Calculated properties

DD-RSH-CAM gives interstitial Ni in Pb2ZrTiO6 (space group R3m) (remark: further charges may be stable) an average vibrational quantum for hole capture by a center of charge +1 of 52 meV.